formula & symmetry & method & remark & result \\
\hline
ScZrPSe & R3m & PBEsol & - & unit-cell volume (hexagonal axes, Z = 3) 228.0 Å³ \\
In$_{3}$Al$_{2}$P$_{2}$Bi$_{3}$ & R3m & optB88-vdW & - & unit-cell volume (hexagonal axes) 961.4 Å³; number of formula units Z 3; volume per atom 32.05 Å³ \\
In$_{2}$BSbAs$_{2}$ & Imm2 & PET-OMAD-S (machine-learned potential) & - & unit-cell volume (Z = 2) 290.3 Å³; volume per atom 24.19 Å³ \\
CaAlNi$_{4}$ & F$\bar{4}$3m & HSE06 & - & unit-cell volume (24 atoms) 323.1 Å³ \\
Al$_{2}$B$_{2}$N$_{3}$P & P$\bar{6}$m2 & r2SCAN+D3(BJ) & - & unit-cell volume 105.1 Å³; number of formula units Z 1 \\
KBH$_{3}$ & R$\bar{3}$m & r²SCAN & - & unit-cell volume (hexagonal axes, 30 atoms) 372.0 Å³; volume per atom 12.40 Å³ \\
NaBeSb & P$\bar{6}$m2 & r²SCAN & - & unit-cell volume 71.31 Å³; number of formula units Z 1; volume per atom 23.77 Å³ \\
Mg$_{2}$Pt$_{2}$Ga$_{3}$ & C2/m & PET-OMat-S (machine-learned potential) & - & unit-cell volume (14 atoms) 246.3 Å³ \\
Ca2MnO3 & Immm & PBEsol & - & unit-cell volume 147.1 Å³; number of atoms in the cell 12 \\
ZrTiO$_{4}$ & I4$_{1}$/a & r²SCAN & - & unit-cell volume 258.1 Å³; number of atoms in the cell 24 \\
Cs$_{2}$ZnGe$_{3}$S$_{8}$ & P2$_{1}$/c & vdW-DF-cx & it relaxed far from the starting structure & unit-cell volume (Z = 4) 1507 Å³ \\
AlAs & P6$_{3}$/mmc & PET-MAD-S 1.6 (machine-learned potential) & - & unit-cell volume (4 atoms) 87.95 Å³; volume per atom 21.99 Å³ \\
Ir$_{5}$Zn$_{2}$GeB$_{2}$ & Pmc2$_{1}$ & r²SCAN & - & unit-cell volume 257.8 Å³; number of formula units Z 2; volume per atom 12.89 Å³ \\
AlB2 & P6/mmm & r²SCAN & - & unit-cell volume 25.29 Å³; number of formula units Z 1 \\
Li7H5O & Cmcm & r²SCAN & - & unit-cell volume (52 atoms) 425.4 Å³ \\
Pb$_{3}$CdSe$_{4}$ & P4/mmm & r2SCAN-L & - & unit-cell volume 226.2 Å³; number of atoms in the cell 8 \\